Simulation summary

According to PET-OMat-S (machine-learned potential), Cd2 Cu1 In1 S4 (space group I-42m, no. 121) has an elastic constant C44 of 30.54 GPa, a Poisson's ratio (Hill average) of 0.337, a longitudinal speed of sound in a polycrystal of 4.326 km/s, a transverse speed of sound in a polycrystal of 2.144 km/s and an elastic Debye temperature of 248.9 K.

According to PET-MAD-S 1.6 (machine-learned potential), Ag3 Au1 In2 Y2 (space group P-4m2, no. 115) has a formation energy of -0.51 eV per atom.

According to r²SCAN, Sb2 Ti5 V1 (space group P-4m2, no. 115) has an electrons per atom (filled shells, Ti 3d) of 3.1, a band centre from the Fermi level (filled shells, Ti 3d) of -1.32 eV, an electrons per atom (filled shells, V 3d) of 4.0, a band centre from the Fermi level (filled shells, V 3d) of -1.40 eV, an electrons per atom (filled shells, Sb 5s) of 1.5 and a band centre from the Fermi level (filled shells, Sb 5s) of -10.68 eV.

At the r²SCAN level, Co1 Fe7 (space group Immm, no. 71) shows a unscreened plasma energy of free electrons of 6.29 eV, a least unscreened plasma energy over polarisations of 6.02 eV, a lowest plasmon of 7.04 eV, a plasmonic quality −ε1/ε2 at 633 nm of 0.08, a sunlight absorbed by an opaque piece of 39 % and a daylight through a 10 nm film of 25 %.

At the r²SCAN level, In1 Ni1 Pr1 (space group P-62m, no. 189) shows an interband ε2 (3 eV) of 13 and an interband ε2 (5 eV) of 5.9.

At the r²SCAN level, Co1 Ge1 Tb1 (space group Pnma, no. 62) shows a mean Bader charge (Tb) of 1.45 e, a mean Bader charge (Co) of -0.46 e and a mean Bader charge (Ge) of -0.99 e.

At the r²SCAN level, Fe3 Pt2 Rh3 (space group Pmmm, no. 47) shows a shear modulus of 105 GPa, a Young's modulus of 273 GPa, a Poisson ratio of 0.30, a density of 13.1 g/cm³, a hydrostatic bulk modulus of 228 GPa and a universal anisotropy index of 0.64.

According to r²SCAN, V2PdN (space group R3m) has a field gradient Vzz (N) of 0.14 ×10²¹ V/m², a field gradient's asymmetry (N) of 0.00, a quadrupole coupling size (N) of 0.071 MHz and a highest NQR line (N) of 0.054 MHz.

According to HSE06, the (100) surface of Fr1 Hg1 Li1 Se2 (space group I-4m2, no. 119) (slab thickness = 4.4 Å) has a calculated smallest direct gap of 2.521 eV.

According to dielectric-dependent PBE0, a Ge channel with a Si0.8Ga0.2O1.9 dielectric (remark: a learned potential made the glass; this method failed its lab check) has a calculated insulator gap of 8.219 eV.

At the r2SCAN+rVV10 level, Sr2GaN (space group Pnma) shows a resistivity times mean free path along worst axis of 62.8 ×10⁻¹⁶ Ω m².

According to r2SCAN+U, Ba1 O6 W2 (space group C2/m, no. 12) has a highest mode slope of 3.0 cm-1/GPa, a highest mode Gruneisen parameter of 0.32, a least Gruneisen parameter of modes from 50 cm-1 of -0.7 and a bulk modulus of 82 GPa.